Q: What does r²SCAN give for CrB-type CaSi in Cmcm?
A: The unit cell volume (8 atoms) is 189.6 Å³.